First-principles data

Sc$_{5}$Co$_{4}$Si$_{6}$ [Immm, #71] by PBE -> unit cell volume (30 atoms) 460.2 Å³
PdSeS [Pca2$_{1}$, #29] by rev-vdW-DF2 -> unit cell volume (Z = 4) 242.5 Å³, volume per atom 20.21 Å³
LaPdPb$_{2}$ [Cmcm, #63] by r2SCAN -> unit cell volume (Z = 4) 439.3 Å³, volume per atom 27.46 Å³
W$_{2}$SiGe$_{3}$ [Amm2, #38] by r2SCAN -> unit cell volume 175.7 Å³, number of formula units Z 2
VTiCN [R3m, #160] by AM05 -> unit cell volume (hexagonal axes, Z = 3) 108.9 Å³, volume per atom 9.072 Å³
RhAsSe [P213] by SevenNet-l3i5+D3(BJ) (machine-learned potential) -> unit cell volume 211.0 Å³, number of formula units Z 4
WSeTe [C2/m, #12] by r²SCAN+D3(BJ) -> unit cell volume 285.0 Å³, number of atoms in the cell 12
Ti$_{2}$NbIn [Cmmm, #65] by HSE06 -> unit cell volume 146.2 Å³, number of formula units Z 2